| crystal | symmetry | method | remark | result |
|---|---|---|---|---|
| In₄NiSr | #63 | DFT-r2SCAN | - | cell volume (Z = 4) 563.8 Å³ |
| Ti4NiPd | P4/mmm | DFT-r2SCAN | - | unit cell volume 91.16 Å³; number of atoms in the cell 6 |
| cubic antiperovskite Ca₃NSb | - | DFT-HSE06 | - | unit cell volume (Z = 1) 113.9 Å³ |
| GaO₄V₂ | #141 | r2SCAN+U | - | conventional cell volume 294.0 Å³; number of atoms in the cell 28 |
| double perovskite barium magnesium tungstate | #225 | DFT-r2SCAN | - | volume of the unit cell 533.2 Å³; number of formula units Z 4 |
| GaLiSe₄Sn | #40 | DFT-HSE06 | - | volume of the unit cell 744.7 Å³; number of formula units Z 4 |
| Mg₃MnO₄ | #12 | PET-OMat-S (machine-learned potential) | - | volume of the unit cell (Z = 2) 161.8 Å³; volume per atom 10.11 Å³ |
| Ni2GeSi | P21 | DFT-PBEsol | - | unit cell volume 95.29 Å³; number of formula units Z 2; volume per atom 11.91 Å³ |
| NbSiW | #62 | DFT-PBEsol | - | unit-cell volume 183.7 Å³; number of atoms in the cell 12; volume per atom 15.31 Å³ |
| AsPtSr₆ | #148 | DFT-r2SCAN | - | volume of the unit cell (hexagonal axes, Z = 3) 1071 Å³ |
| scheelite-type strontium tungsten oxide | - | DFT-r2SCAN | - | volume of the conventional unit cell 351.8 Å³; number of formula units Z 4 |
| TaTiMoRh | P4mm | DFT-r2SCAN | - | volume of the unit cell (Z = 1) 63.00 Å³; volume per atom 15.75 Å³ |
| Mo₃Nb₃PtTa | #47 | r2SCAN+D3(BJ)-ATM | - | unit cell volume (Z = 1) 132.3 Å³; volume per atom 16.54 Å³ |
| Ti2WN3 | C2/m | DFT-PBE | - | cell volume 117.6 Å³; number of formula units Z 2; volume per atom 9.797 Å³ |
| zinc tungsten oxide | #88 | r2SCAN+rVV10 | - | cell volume V (24 atoms) 261.2 Å³; volume per atom 10.88 Å³ |
| BaCdO₈Se₂ | #148 | DFT-r2SCAN | - | conventional cell volume (hexagonal axes, Z = 3) 528.1 Å³ |
| Cd₄OSb₂ | #139 | MACE-MPA-0 (machine-learned potential) | - | unit cell volume (14 atoms) 321.3 Å³; volume per atom 22.95 Å³ |
| NbO₆Sr₂Ti | #87 | DFT-PBEsol | - | unit cell volume 247.2 Å³; number of atoms in the cell 20; volume per atom 12.36 Å³ |
| AlMo3N5 | Pca21 | DFT-r2SCAN | - | unit cell volume 364.7 Å³; number of formula units Z 4; volume per atom 10.13 Å³ |
| Bi₂Th | #62 | r2SCAN+rVV10 | - | unit cell volume (12 atoms) 383.0 Å³; volume per atom 31.92 Å³ |
| B11 AuTi | #129 | HSE12 | - | cell volume 66.56 Å³; number of formula units Z 2 |
| Ag₅Sr | #191 | DFT-r2SCAN | - | volume of the unit cell (6 atoms) 129.8 Å³; volume per atom 21.63 Å³ |
| DyV2O6 | P-31m | DFT-r2SCAN | - | unit cell volume (9 atoms) 103.7 Å³; volume per atom 11.52 Å³ |
| La2GdMg3Rh2Pt | Amm2 | DFT-r2SCAN | - | unit cell volume (Z = 2) 400.5 Å³; volume per atom 22.25 Å³ |
| Pb₃Si₅ | #21 | DFT-PBEsol | - | conventional cell volume 341.9 Å³; number of atoms in the cell 16 |
| NWZr | #156 | DFT (LDA) | - | conventional cell volume (Z = 1) 40.55 Å³ |
| AlBi₂FeO₆ | #146 | DFT-PBE | not the ground state | conventional cell volume (hexagonal axes) 368.1 Å³; number of atoms in the cell 30; volume per atom 12.27 Å³ |
| Fe3Si | Fm-3m | DFT-r2SCAN | - | cell volume (16 atoms) 177.6 Å³ |
| Co₂GeTi | #225 | DFT-r2SCAN | - | cell volume (Z = 4) 195.5 Å³; volume per atom 12.22 Å³ |
| La₄Sn₃Y | #140 | DFT-r2SCAN | - | unit cell volume 1014 Å³; number of atoms in the cell 32 |
| RuNi6Al | P4/mmm | DFT-PBE | - | unit cell volume (Z = 1) 92.66 Å³ |
| Cl₄CsGeRb | #107 | TPSSh | - | cell volume 467.5 Å³; number of formula units Z 2 |